Computed values

HfVN₂ (P-6m2, No. 187) was studied in SevenNet-0 (machine-learned potential), where its volume of the conventional unit cell (Z = 1) equals 40.98 Å³ and its volume per atom equals 10.25 Å³.
Within r²SCAN, CsK₂HSe₂O₈ (Cm, No. 8) is found to have a unit cell volume (28 atoms) of 479.8 Å³ and a volume per atom of 17.14 Å³.
Within r2SCAN+U, RbLuNiO3 (Cmcm) is found to have a unit cell volume (Z = 4) of 394.6 Å³.
SrAu₂Ga (R-3m, No. 166) was studied in LDA, where its unit cell volume (hexagonal axes, 12 atoms) equals 269.7 Å³.
HfZr₂NbTe₈ (P2/m, No. 10) was studied in r2SCAN+D3(BJ), where its unit cell volume (12 atoms) equals 355.1 Å³ and its volume per atom equals 29.59 Å³.
Mn₂TiO₆ (P-31m, No. 162) was studied in r²SCAN, where its volume of the unit cell equals 84.96 Å³ and its number of atoms in the cell equals 9.
Within GGA-PBEsol, TiWC (Cm, No. 8) is found to have a cell volume of 221.6 Å³, a number of formula units Z of 6 and a volume per atom of 12.31 Å³.
PrTiGe (P4/nmm, No. 129) was studied in r²SCAN, where its volume of the unit cell (6 atoms) equals 138.6 Å³.
Within r²SCAN, Sc₆AsP₂Te₃ (C2/m, No. 12) is found to have a unit cell volume of 534.0 Å³, a number of formula units Z of 2 and a volume per atom of 22.25 Å³.
Within HISS, Ni₃Ag (Pmm2, No. 25) (remark: doubtful: the cell isn't fully relaxed) is found to have a unit cell volume (4 atoms) of 55.58 Å³.
Rb₂TlAgBr₆ (P2₁/c, No. 14) was studied in r2SCAN+rVV10, where its volume of the conventional unit cell (Z = 2) equals 644.6 Å³.
Within PET-OMAD-S (machine-learned potential), TiNbC (P3m1, No. 156) is found to have a unit cell volume (Z = 1) of 39.90 Å³ and a volume per atom of 13.30 Å³.